First-principles data

Compound	Symmetry	System	Functional	Remark	Result
MgMnRh$_{2}$	P4/mmm	-	DFT (r2SCAN)	-	field gradient Vzz (Mg) -0.02 ×10²¹ V/m²; field gradient Vzz (Mn) 0.20 ×10²¹ V/m²; field gradient's asymmetry (Mn) 0.90; quadrupole coupling size (Mn) 1.57 MHz; highest NQR line (Mn) 0.422 MHz; field gradient Vzz (Rh) -1.86 ×10²¹ V/m²
TiSe$_{5}$	Cmcm	holes in the valence band	r²SCAN with spin–orbit coupling	The undoped crystal's own electrons and holes change the coefficient by 10 μV/K or more up to 10¹⁹ per cm³ at 300 K, up to 10¹⁹ at 600 K and up to 10²⁰ at 900 K, and the second set's often at heavier doping and lower temperature too. Those values, of which some even have their sign reversed, hang on the gap, and on giving electrons and holes the same relaxation time. r2SCAN usually makes a gap too narrow	highest power factor over relaxation time (300 K) 11 ×10¹⁰ W/(m K² s); highest power factor over relaxation time (600 K) 16 ×10¹⁰ W/(m K² s); highest power factor over relaxation time (900 K) 33 ×10¹⁰ W/(m K² s)
C6H2Ag2N2O4	P43	-	r²SCAN+rVV10 shifted to the HSE06 gap	-	onset of direct absorption at 1 per μm 2.88 eV; calculated onset above band gap 0.06 eV; onset of direct absorption at 10 per μm 3.56 eV; direct absorption at 589 nm 0.00 per μm; efficiency of an ideal solar cell 0.5 μm thick by direct absorption 5.8 %
Sc$_{5}$As$_{2}$Te$_{4}$ (11$\bar{1}$)	P2/m	-	DFT (r2SCAN)	-	work function 4.42 eV